Calculated properties

- MnTlF5 (Pnma): PBE+U volume of the unit cell 456.4 Å³, number of atoms in the cell 28, volume per atom 16.30 Å³
- In4P3Sb (R3m): rev-vdW-DF2 volume of the unit cell (hexagonal axes) 691.2 Å³, number of formula units Z 3
- Ca2YAu2AgIn3 (Amm2): DFT-PBEsol volume of the unit cell (Z = 2) 408.3 Å³
- Cs2HgGe (Cmcm): r2SCAN+rVV10 volume of the unit cell 635.4 Å³, number of atoms in the cell 16
- ScHf3N4 (P-3m1): DFT-r2SCAN volume of the unit cell (Z = 1) 92.32 Å³, volume per atom 11.54 Å³
- NbPt2 (Immm): optB88-vdW volume of the unit cell (6 atoms) 96.89 Å³
- La3IrNi2Pb3 (P-62m): DFT-r2SCAN volume of the unit cell (9 atoms) 212.1 Å³
- RuOs (C2/m): DFT-PBE volume of the unit cell 112.1 Å³, number of formula units Z 4
- Sc3S (Cmcm): DFT-r2SCAN volume of the unit cell 320.0 Å³, number of formula units Z 4
- CaCuP (P63/mmc): DFT-r2SCAN volume of the unit cell (Z = 2) 109.6 Å³
- Fe4PtMn3 (C2/m): DFT-PBEsol (remark: doubtful) volume of the unit cell (16 atoms) 178.8 Å³
- Cs2SrMgBi2 (P21/m): r2SCAN+rVV10 volume of the unit cell 518.9 Å³, number of atoms in the cell 12
- Ga5As4Sb (R3m): PET-OMAD-S (machine-learned potential) volume of the unit cell (hexagonal axes) 714.8 Å³, number of formula units Z 3
- ReC (P-6m2): DFT-r2SCAN volume of the unit cell (Z = 1) 19.96 Å³, volume per atom 9.980 Å³
- La4Au2Zn3Ag3 (Fmm2): DFT-HSE06 volume of the unit cell 1155 Å³, number of atoms in the cell 48
- LiBH4 (Pnma): DFT-r2SCAN volume of the unit cell (24 atoms) 205.9 Å³
- Mg5Ga3 (Fmmm): DFT-r2SCAN volume of the unit cell (32 atoms) 618.9 Å³
- Y8GeSb4Se3 (R-3m): r2SCAN+rVV10 volume of the unit cell (hexagonal axes) 1288 Å³, number of atoms in the cell 48
- PtB (P63/mmc): r2SCAN+SOC volume of the unit cell (Z = 2) 43.96 Å³
- SrSi (I41/acd): DFT-r2SCAN volume of the unit cell (Z = 16) 895.7 Å³, volume per atom 27.99 Å³
- ZrTi2Fe2Rh3Sn3 (P3m1): DFT-r2SCAN volume of the unit cell (11 atoms) 183.6 Å³, volume per atom 16.69 Å³
- Rb2BrI (P4/mmm): revPBE volume of the unit cell 180.2 Å³, number of formula units Z 1
- SmBi2O4Br (P4/mmm): r2SCAN+D4 volume of the unit cell (8 atoms) 141.0 Å³, volume per atom 17.63 Å³
- ZrGeO4 (P2/c): DFT-PBE volume of the unit cell 152.2 Å³, number of formula units Z 2, volume per atom 12.69 Å³